| Formula | Space group | Functional | ρ_calc [g/cm3] | Decomposition energy (negative if stable) [meV/atom] | E_coh [eV per atom] | Density of states at the Fermi level [per eV per atom] |
|---|---|---|---|---|---|---|
| cubic PbPdY2 | Fm-3m | DFT (PBE) | 8.12 | 105 | 4.40 | 0.70 |